S_Cl in Be2Te7Cl6 (Pnnm) (8h site at (0.14, 0.15, 0.15)) was studied in DFT-HSE06 (remark: further charges may be stable), where its trap level E_t − E_v (+/−) equals 0.49 eV and its trap depth E_c − E_t (+/−) equals 1.31 eV. Within DFT-r2SCAN, okayamalite (Ca2SiB2O7) (remark: signs depend on the cell's orientation) is found to have a frequency-doubling coefficient d14 of 0.22 pm/V. Within r2SCAN + SOC, Ag3PtF7 (Cm) is found to have a spin-orbit-induced spin splitting in the valence band of 31 meV and a spin splitting of the conduction band of 0.00 meV. SrSnBi (Cm) was studied in r2SCAN+rVV10, where its Bi 6p orbital occupancy per atom equals 3.7 and its occupied Bi 6p band centre relative to E_F equals -2.37 eV.